First-principles data

Pnma NiSi(001) on top of P21/c MoO2(10-1)
functional: r2SCAN+rVV10
work of separation (WoS): 2.37 J/m²
shortest film–substrate distance: 1.66 Å
Φ(NiSi) − Φ(MoO2): -0.21 eV

Ti2Ta2Pt (space group I4/mmm, tetragonal)
functional: r²SCAN
R at λ = 450 nm: 53 %
R at λ = 550 nm: 60 %
R at λ = 633 nm: 66 %
R at λ = 650 nm: 67 %

V11Al (space group Immm)
functional: r²SCAN
maximum ρλ over the transport axes: 18.5 ×10⁻¹⁶ Ω m²

Nb3C (space group Pmmn, orthorhombic), (100) facet
functional: r²SCAN
work function Φ: 4.4 eV

Ti8Al4CN3 (space group P-3m1)
functional: r²SCAN
near-Fermi-level density of states (DOS, window half-width ≈ 0.4 eV): 0.418 states/eV per atom

YMnCl6 (space group C2, monoclinic)
functional: r2SCAN+U+rVV10
net magnetization: 0.22 T

Na2PaBr6 (space group P42/mnm, tetragonal)
functional: r2SCAN+rVV10
magnetic moment: 0.1 μB/atom

CrMoFe8Rh2 (space group P-4m2, tetragonal)
functional: r²SCAN
remark: doubtful
magnetic moment: 2.0 μB/atom